* TiCoSr₂O₆ (P4/mmm): r2SCAN+U unscreened plasma energy of free electrons 2.20 eV, sunlight absorbed by an opaque piece 73 %, daylight through a 10 nm film 54 %, width of hyperbolic range 0.00 eV, mean interband ε2 from 800 to 2500 nm 3.5
* CrGeS₃ (R-3): r2SCAN+rVV10 electron mass (in the ab plane) 1.3 m_e, electron mass (along c) 5.8 m_e